DFT results

[DFT-PBEsol] cubic MgTi3N (Pm-3m): lowest ω_opt(Γ) (< 0 if imaginary) = 205.2 1/cm, direction-averaged CLTE at 300 K = 6.838 10⁻⁶/K, Grüneisen parameter at 300 K = 1.255, isobaric heat capacity at 300 K = 106.65 J/(mol K), standard entropy at 298.15 K = 109.75 J/(mol K)
[r2SCAN+rVV10] orthorhombic Sr2MgBi2 (Cmc2_1): phonon entropy at 50 K = 45.0 J/(mol K), phonon entropy at 100 K = 103.0 J/(mol K), phonon entropy at 200 K = 179.0 J/(mol K), phonon entropy at 298 K = 227.0 J/(mol K), phonon entropy at 600 K = 312.5 J/(mol K), phonon entropy at 1000 K = 376.0 J/(mol K)